{"compound": "CrCa2N2", "space_group": "No. 12", "method": "MACE-MPA-0 (machine-learned potential)", "volume of the unit cell [Å³]": 319.9, "number of formula units Z": 4, "volume per atom [Å³]": 16.00}
{"compound": "Al4Ba", "space_group": "No. 139", "method": "r2SCAN meta-GGA", "volume of the unit cell (10 atoms) [Å³]": 236.4}
{"compound": "trivanadium tetrasulfide", "space_group": "No. 176", "method": "PET-OMat-S (machine-learned potential)", "volume of the unit cell (Z = 2) [Å³]": 233.9}
{"compound": "NiPtIr2Si4", "space_group": "No. 6", "method": "vdW-DF-C09", "volume of the unit cell [Å³]": 112.3, "number of formula units Z": 1}
{"compound": "SrTl2I8", "space_group": "No. 12", "method": "r2SCAN+rVV10", "volume of the unit cell (Z = 2) [Å³]": 1045, "volume per atom [Å³]": 47.48}
{"compound": "Nb2KO5", "space_group": "No. 141", "method": "GGA-PBEsol", "volume of the unit cell (Z = 4) [Å³]": 394.9, "volume per atom [Å³]": 12.34}
{"compound": "LiBH4", "space_group": "Pnma", "method": "MACE-MPA-0 (a learned potential that was trained on PBE), at its own relaxed structure and not DFT's", "volume of the unit cell (24 atoms) [Å³]": 227.0, "volume per atom [Å³]": 9.460}
{"compound": "NiPtSi2", "space_group": "No. 31", "method": "PET-OMAD-S (machine-learned potential)", "volume of the unit cell [Å³]": 107.5, "number of formula units Z": 2}
{"compound": "WC-type niobium nitride", "method": "r2SCAN meta-GGA", "volume of the unit cell [Å³]": 21.72, "number of atoms in the cell": 2}
{"compound": "HfH2TeO6", "space_group": "No. 1", "method": "r2SCAN+D4", "volume of the unit cell (10 atoms) [Å³]": 116.7, "volume per atom [Å³]": 11.67}
{"compound": "δ-WN", "space_group": "P-6m2", "method": "GGA-PBEsol", "volume of the unit cell (2 atoms) [Å³]": 20.21}
{"compound": "chalcopyrite copper indium telluride", "method": "PET-OMat-S (machine-learned potential)", "volume of the unit cell [Å³]": 498.8, "number of atoms in the cell": 16}
{"compound": "GaAlCd2Y6S14", "space_group": "No. 143", "method": "PET-MAD-S 1.6 (machine-learned potential)", "volume of the unit cell [Å³]": 512.1, "number of formula units Z": 1}
{"compound": "Fe2ScP2", "space_group": "No. 139", "method": "GGA-PBE", "volume of the unit cell [Å³]": 128.6, "number of atoms in the cell": 10}
{"compound": "alpha-quartz-type boron phosphate", "method": "HSE06 hybrid DFT", "volume of the unit cell [Å³]": 174.8, "number of atoms in the cell": 18, "volume per atom [Å³]": 9.710}
{"compound": "Pb2GeSe4", "space_group": "No. 40", "method": "HSEsol", "volume of the unit cell (Z = 4) [Å³]": 766.9}
{"compound": "GaAlP2", "space_group": "P-4m2", "method": "GGA-PBEsol", "volume of the unit cell [Å³]": 162.3, "number of formula units Z": 2}
{"compound": "Sn4Rh6YLa", "space_group": "No. 191", "method": "rev-vdW-DF2", "volume of the unit cell [Å³]": 245.3, "number of formula units Z": 1}
{"compound": "Zn2LiRu", "space_group": "No. 123", "method": "r2SCAN meta-GGA", "volume of the unit cell [Å³]": 52.62, "number of formula units Z": 1}
{"compound": "Al3PdMg3Ge2", "space_group": "No. 189", "method": "WC", "volume of the unit cell [Å³]": 158.5, "number of atoms in the cell": 9}
{"compound": "InTlSi2Se6", "space_group": "No. 1", "method": "r2SCAN+rVV10", "volume of the unit cell [Å³]": 271.4, "number of atoms in the cell": 10}
{"compound": "Cs2LiFeF6", "space_group": "Fm-3m", "method": "r2SCAN+U", "volume of the unit cell [Å³]": 628.4, "number of formula units Z": 4, "volume per atom [Å³]": 15.71}
{"compound": "wurtzite gallium phosphide", "space_group": "No. 186", "method": "GGA-PBEsol", "volume of the unit cell [Å³]": 81.42, "number of atoms in the cell": 4}
{"compound": "LaTaNbPt2", "space_group": "I-4m2", "method": "r2SCAN meta-GGA", "volume of the unit cell [Å³]": 215.1, "number of formula units Z": 2}